First-principles data

[DFT-PBEsol] orthorhombic MnFe3PtCo (space group Pmm2) (remark: doubtful): volume of the unit cell (Z = 1) = 69.45 Å³
[r2SCAN+rVV10] sulvanite Cu3VS4: cell volume (Z = 1) = 152.0 Å³, volume per atom = 19.00 Å³